[r2SCAN+rVV10] Fm-3m Al(100) on Cmcm YGe3(010): work per unit area to separate the interface into two free surfaces = 2.18 J m-2, shortest distance across the interface = 3.16 angstrom, work function difference (Al minus YGe3) = 1.51 eV